DFT results

crystal & space group & case & functional & result \\
\hline
mercury antimonide (HgSb₂) & P-3m1 & - & r²SCAN & intraband plasma frequency Ωp 5.1 eV; ⟨v_F²⟩^(1/2) 1.00 ×10⁶ m/s; density of states at the Fermi level for both spins 0.30 per eV per atom; electron–phonon coupling constant λ 0.78; electron–phonon transport coupling constant λtr 0.76; λtr-weighted median phonon energy 5.6 meV \\
potassium copper zirconium selenide (KCuZrSe₃) & Cmcm & Mg-for-Cu substitution (Mg_Cu), at the allowed chemical potentials that minimize its formation energy & r2SCAN with HSE06 band edges & formation energy at the VBM for charge state +1 -0.27 eV; formation energy at the VBM for charge state 0 0.74 eV \\
antifluorite Na2S & Fm-3m & P on S's site & r2SCAN with HSE06 band edges & ZPL energy for hole capture by the -1 charge state 2.21 eV; reorganization energy for hole capture by the q = -1 defect 0.56 eV; mean energy of the phonons coupled to hole capture by a centre of charge -1 30 meV; lower limit of the Huang-Rhys parameter for hole capture at q = -1 18.6; classical NMP hole-capture barrier (initial charge state -1) 1.24 eV; emission peak energy for radiative hole capture in charge state -1 1.66 eV \\
strontium manganese iron nitride (Sr₈Mn₂FeN₈) & C2/m & (100) surface plane, top layer SrN, then Fe & r²SCAN & work function φ 2.28 eV \\
intermetallic Nb₅Rh₆Cu & Immm & - & r²SCAN & lightness in the CIE L*a*b* color space 82; redness (a*) 1; yellowness (b*) 0.00; colour coordinate C* (CIELAB) 1 \\
F₄OZn₃ & Cc & - & r²SCAN & convex hull distance ΔE_hull 95 meV/atom; cohesive energy of the solid 3.60 eV/atom; theoretical density 5.15 g cm⁻³ \\
lanthanum cobalt aluminum germanide (La₂CoAl₄Ge₂) & I4/mmm & - & r²SCAN & nearest-neighbour Co–Al distance 2.46 angstrom; nearest-neighbour Al–Ge distance 2.78 angstrom; nearest-neighbour La–Ge distance 3.05 angstrom \\
holmium chromium oxide (HoCrO₄) & I4₁22 & - & r2SCAN+U & bulk elastic modulus 146 GPa \\
sodium calcium indium fluoride (NaCa₂InF₈) & Pmmm & - & r²SCAN & avg. Bader charge (Na) 0.91 e; avg. Bader charge (Ca) 1.69 e; avg. Bader charge (In) 2.22 e; avg. Bader charge (F) -0.81 e \\
Cl₃NbO & P-42₁m & - & r2SCAN+rVV10 and r2SCAN & maximum thickness-shear electromechanical coupling coefficient k² 0.0 %; largest effective e31 of a substrate-clamped film 0.03 C m⁻²; maximum piezoelectric energy-harvesting figure of merit (FOM) 0.01 GPa \\
intermetallic SrMgSn₂ & P4/mmm & - & r²SCAN & unscreened Drude ħω_p 6.09 eV; minimum unscreened ħω_p over polarizations 5.48 eV; energy of the lowest-lying plasmon 12.03 eV; plasmonic figure of merit −ε′/ε″ at 633 nm 1.1; solar absorptance αs (opaque) 26 %; visible light transmission (VLT) through a 10 nm film 33 % \\
strontium rhodium phosphide (Sr₂Rh₂P) & C2/c & - & r²SCAN & unscreened Drude ħω_p 1.67 eV; minimum unscreened ħω_p over polarizations 0.96 eV; energy of the lowest-lying plasmon 11.46 eV; solar absorptance αs (opaque) 49 %; visible light transmission (VLT) through a 10 nm film 30 %; spectral width of the indefinite-permittivity range 0.00 eV \\
intermetallic Nb₁₂PdIn₃ & Pmmm & - & r²SCAN & Nb 4d partial density of states at the Fermi level per eV per Nb atom 1.42; Pd 4d partial density of states at the Fermi level per eV per Pd atom 0.57; In 5s partial density of states at the Fermi level per eV per In atom 0.035; In 5p partial density of states at the Fermi level per eV per In atom 0.32 \\
intermetallic TbCu₄Ag & F-43m & (100) surface plane, top layer 2 Cu, then Tb & r²SCAN & work function φ 4.23 eV \\
intermetallic HfMn₂ & R-3m & - & r²SCAN & C11 204 GPa; C12 -7.2 GPa; C13 6.0 GPa; C33 196 GPa; C44 83.4 GPa; C14 5.7 GPa \\
La2ScVS6 & P21/c & - & r²SCAN & me*[010] 0.79 m_e; electron effective mass at 3° from the normal to the ab plane 0.89 m_e; me* at 3° from a 1.9 m_e \\